formula  symmetry  functional  remark  result
amorphous Al41B37Mg22 oxide  -  r2SCAN+rVV10  a learned potential made the glass  density 2.71 g/cm^3
CsMoN2  Fd-3m  DFT (r2SCAN)  -  bulk modulus B 115 GPa
triclinic C₆H₇NO₆S₂  P1̄  hybrid DFT (HSE06)  -  theoretical VBM–CBM gap 4.97 eV
cubic GaN(110) contacted by TaO₂(100)  -  r2SCAN+rVV10 with HSE06 band edges  this method failed a lab check: a barrier's change between two metals on one substrate  electron Schottky barrier 0.37 eV; hole Schottky barrier 2.63 eV